DFT-PBEsol gives tetragonal IrS2 [P42/mnm, no. 136] a volume of the conventional unit cell (6 atoms) of 103.4 Å³.

DFT (r2SCAN) gives orthorhombic Ta2NbW5 [Amm2, no. 38] a conventional cell volume (32 atoms) of 529.1 Å³.

DFT (r2SCAN) predicts that trigonal Co7Mo9N16 [P-3m1, no. 164] has a unit cell volume (Z = 1) of 307.5 Å³ and a volume per atom of 9.610 Å³.

rMS-RPBEl gives tetragonal LaIr2AsSi [I4mm, no. 107] a unit cell volume of 177.8 Å³ and a number of atoms in the cell of 10.